First-principles data

Compound & Space group & Functional & Result \\
\hline
Cu$_2$ZnGeTeSe$_3$ & Cm & r2SCAN & phonon MFP at 50% of cumulative κ$_L$ at 300 K from the Boltzmann transport equation with r2SCAN 128.8 nm; 4ph share of heat-carrying phonon scattering at T = 300 K in r2SCAN 12.6 % \\
CuGePS & R3m & r2SCAN & phonon MFP at 50% of cumulative κ$_L$ at 300 K from the Boltzmann transport equation with r2SCAN 177.3 nm; four-phonon contribution to the total scattering rate of heat-carrying phonons at 300 K (BTE, r2SCAN) 12.0 %; lattice thermal conductivity enhancement on isotopic purification at 300 K (r2SCAN) 3.41 % \\